Calculated properties

formula  symmetry  case  functional  result
Cd5ZnSSe5  R3  +1% biaxial strain in the (0001) plane, other dimensions held  HSE12s  calculated direct band gap 1.819 eV; E<sub>strained</sub> − E<sub>unstrained</sub> 2.084 meV per atom; ⟨σ<sub>∥</sub>⟩ (tension positive) 1.205 GPa
Zr<sub>2</sub>Nb<sub>2</sub>Ta<sub>4</sub>SiGe<sub>3</sub>  I4mm  -  DFT-PBEsol  E<sub>form</sub> -0.6 eV atom⁻¹
La<sub>2</sub>Pd<sub>5</sub>Pt<sub>5</sub>  Pmmm  -  DFT-r2SCAN  number of electrons in occupied 5d states per La atom 1.9; occupied La 5d band center relative to the Fermi level -3.10 eV; number of electrons in occupied 4f states per La atom 0.2; occupied La 4f band center relative to the Fermi level -2.25 eV; number of electrons in occupied 4d states per Pd atom 9.2; occupied Pd 4d band center relative to the Fermi level -2.89 eV
Mg<sub>5</sub>PdCu<sub>4</sub>  P4/mmm  -  DFT-r2SCAN  volume-normalized absorption cross section of a small nanosphere in water (400–700 nm) 17 μm²/μm³; volume-normalized absorption cross section of a small nanosphere in water (700–1350 nm) 2.3 μm²/μm³